Calculated properties

Crystal, Symmetry, Method, Result
GaMo4Se8, R3m, r2SCAN, elastic constant (C11) 155 GPa; elastic constant (C12) 53.5 GPa; elastic constant (C13) 43.0 GPa; elastic constant (C33) 162 GPa; elastic constant (C44) 43.7 GPa; elastic constant (C14) 4.8 GPa
cubic LaNaFr2At6, Fm-3m, r2SCAN+rVV10, energy above hull 26 meV/atom; density 6.08 g/cm³; formation energy with spin-orbit coupling -1.330 eV/atom